Computed values

According to r2SCAN+D3(BJ), magnesium indium sulfide (#166) has a theoretical E_g^dir of 1.538 eV.